PBEsol+DMFT predicts that the (100) surface of MgNiSi (P4/nmm) (7.7 Å film) has an electronic specific heat coefficient of 3.456 mJ/(mol K²).
r²SCAN gives Cr2Zr2Ge2C (C2/m, #12) a convex hull distance ΔE_hull of 69 meV/atom, an atomization energy per atom of 5.31 eV per atom, a DOS at E_F of 0.60 per eV per atom, a bare linear specific-heat coefficient γ_b of 9.87 mJ/(mol K²) and a density of 6.92 g/cm³.